Calculated properties

With DFT-PBEsol, we obtain for the (001) surface of InBi (space group P4/nmm) (14.7 Å film) a mean distance to the closest neighbouring atom of 3.069 Å, a film thickness (nucleus to nucleus) of 13.41 Å and a shortest nearest-neighbor distance of 3.035 Å. Calculations on MnCoPtNi (space group P4mm, tetragonal) with DFT-PBEsol yield a magnetic moment of 1.56 Bohr magnetons per atom.